KW2O6 in P4/mmm, #123; r²SCAN, at 300 K with vibrations; volume at 300 K with vibrations by r2SCAN: 12.88 Å³ per atom